Simulation summary

PBE predicts that OsTa [Cmcm] has a volume of the conventional unit cell (8 atoms) of 133.7 Å³ and a volume per atom of 16.71 Å³.

r2SCAN+U predicts that AgCuSe2O8 [P-1] has a volume of the conventional unit cell (Z = 1) of 160.1 Å³.

r2SCAN gives ordered Ge0.5Sn0.5O2 [P21/c] a volume of the conventional unit cell of 127.6 Å³, a number of atoms in the cell of 12 and a volume per atom of 10.63 Å³.

r2SCAN predicts that ordered Rb0.5Na0.5H [Amm2] has a volume of the conventional unit cell of 495.4 Å³ and a number of atoms in the cell of 24.

r2SCAN predicts that Ta4Ge3P [R-3m] has a volume of the conventional unit cell (hexagonal axes) of 418.0 Å³, a number of atoms in the cell of 24 and a volume per atom of 17.42 Å³.

MACE-MPA-0 (machine-learned potential) predicts that Ga4P3N [Amm2] has a volume of the conventional unit cell (Z = 2) of 294.5 Å³.

PBEsol+D3(BJ) predicts that BaZnOS [P63mc] has a volume of the conventional unit cell (Z = 2) of 163.7 Å³.

PET-OMat-S+D3(BJ) (machine-learned potential) predicts that CuC4N3 [Ima2] has a volume of the conventional unit cell of 452.8 Å³ and a number of formula units Z of 4.

AM05 predicts that rutile ruthenium dioxide has a volume of the conventional unit cell of 61.60 Å³ and a number of atoms in the cell of 6.

WC gives TiZrHf2O8 [I-4] a volume of the conventional unit cell of 260.0 Å³, a number of formula units Z of 2 and a volume per atom of 10.83 Å³.

r2SCAN+U gives MnAg2Cl6 [P21/c] a volume of the conventional unit cell of 437.2 Å³ and a number of formula units Z of 2.

PET-OMat-S (machine-learned potential) predicts that Bi2Th [P4/nmm] has a volume of the conventional unit cell (Z = 2) of 195.3 Å³ and a volume per atom of 32.55 Å³.

r2SCAN gives Ir6Rh6Ti3Al [Fmm2] a volume of the conventional unit cell of 899.4 Å³, a number of atoms in the cell of 64 and a volume per atom of 14.05 Å³.

r2SCAN+rVV10 predicts that RhAsSe [R3] has a volume of the conventional unit cell (hexagonal axes) of 1264 Å³ and a number of atoms in the cell of 72.

HSE06 predicts that TiSn2O6 [Pbcn] has a volume of the conventional unit cell of 403.2 Å³ and a number of formula units Z of 4.

HSE06 predicts that In6GaP4As3 [R3m] has a volume of the conventional unit cell (hexagonal axes, Z = 3) of 1096 Å³.

PBEsol gives B2 ZrRu [Pm-3m] a volume of the conventional unit cell (Z = 1) of 33.75 Å³ and a volume per atom of 16.88 Å³.

PBEsol gives Zn2Cd2SSeTe2 [Pm] a volume of the conventional unit cell of 434.0 Å³ and a number of atoms in the cell of 16.

PBEsol predicts that Sn4Pd5Ag3Zr4 [P-43m] has a volume of the conventional unit cell of 288.9 Å³, a number of atoms in the cell of 16 and a volume per atom of 18.06 Å³.

r2SCAN predicts that B2 BePd [Pm-3m] has a volume of the conventional unit cell of 22.24 Å³ and a number of atoms in the cell of 2.

PBE predicts that Ni17Tb2Si8P [Fmmm] has a volume of the conventional unit cell of 1381 Å³ and a number of atoms in the cell of 112.

PET-OMat-S (machine-learned potential) gives HfBa2S2Se2 [I4/mmm] a volume of the conventional unit cell of 409.7 Å³ and a number of atoms in the cell of 14.

r2SCAN+rVV10 predicts that SnGeSe4 [P-3m1] has a volume of the conventional unit cell of 148.1 Å³ and a number of atoms in the cell of 6.

r2SCAN gives potassium dithioferrate [C2/m] a volume of the conventional unit cell (Z = 4) of 411.2 Å³.